First-principles data

According to r2SCAN+rVV10, a film of Fm-3m erbium antimonide (100) on I-42m Cu$_{2}$CdSnTe$_{4}$(001) (remark: this method failed a lab check: work of separation) has a separation work of 1.02 J/m^2.
At the r2SCAN+rVV10 level, a film of P-4m2 AlGaAs$_{2}$(112) [zincblende (110)] on P-4m2 Ga$_{2}$AsP(100) [zincblende (110)], lattice match 2 shows a separation work of 1.98 J/m^2, a closest approach of atoms across the junction of 2.36 angstrom and an interface dipole barrier of -0.06 eV.
According to r2SCAN+rVV10, a film of Fm-3m silver(111) on Pm-3m ScRh$_{3}$(111) has a separation work of 2.98 J/m^2, a d$_{min}$ (film–substrate) of 2.81 angstrom and a work function difference (film minus the substrate) of 0.39 eV.
At the r2SCAN+rVV10 level, a film of Pbcn ditungsten carbide (010) on Fm-3m copper(110), lattice match 2 shows a separation work of 3.73 J/m^2 and a d$_{min}$ (film–substrate) of 1.92 angstrom.
At the r2SCAN+rVV10 level, a film of Ibam Ba$_{2}$ZnAs$_{2}$(010) on P6$_{3}$mc cadmium sulfide (11-20) shows a separation work of 0.999 J/m^2, a d$_{min}$ (film–substrate) of 2.73 angstrom and a potential step due to the interface dipole of -2.89 eV.
According to r2SCAN+rVV10, Pnnm In4Te3(100) on P63/mmc BaAgP(0001) has a separation work of 1.06 J/m^2, a d$_{min}$ (film–substrate) of 2.89 angstrom and a potential step due to the interface dipole of 2.82 eV.
According to r2SCAN+rVV10, a film of R-3m barium hexafluorogermanate (10-10) on P2$_{1}$/c tantalum oxynitride (100) has a separation work of 0.724 J/m^2, a d$_{min}$ (film–substrate) of 2.23 angstrom and a potential step due to the interface dipole of -0.810 eV.
According to r2SCAN+rVV10, R-3m Ba3V2O8(01-12) on R-3m Ba3Nb2O8(01-12), fit 2 has a separation work of 1.71 J/m^2, a d$_{min}$ (film–substrate) of 2.53 angstrom and a potential step due to the interface dipole of -0.0314 eV.
According to r2SCAN+rVV10, a film of P-4m2 AlInP$_{2}$(100) [zincblende (110)] on Fm-3m potassium hexachloroplatinate (110) has a separation work of 0.58 J/m^2, a d$_{min}$ (film–substrate) of 2.11 angstrom and a potential step due to the interface dipole of -0.51 eV.
At the r2SCAN+rVV10 level, Ag(111) on ZrO2-ended BaZrO3(001) (cubic perovskite structure) (remark: this method failed a lab check: a work of adhesion's change between two substrates) shows an ideal work of separation (W$_{sep}$) of 0.82 J/m^2, a work of adhesion (capped at twice the metal surface energy) of 0.82 J/m^2 and a contact angle (CA) of 110 degrees.
At the r2SCAN+rVV10 level, a film of P4$_{1}$2$_{1}$2 tellurium dioxide (101) on F-43m ThNiSn(100) shows a separation work of 1.88 J/m^2 and a d$_{min}$ (film–substrate) of 1.93 angstrom.
At the r2SCAN+rVV10 level, a film of R-3m HgIn(10-14) on P6$_{3}$/mmc samarium(0001), lattice match 2 shows a separation work of 2.24 J/m^2, a d$_{min}$ (film–substrate) of 3.12 angstrom and a work function difference (film minus the substrate) of 0.820 eV.